Computed values

* Np2LaTl3S6 (C2/m): r2SCAN+rVV10 mean electron effective mass 2.00 m_e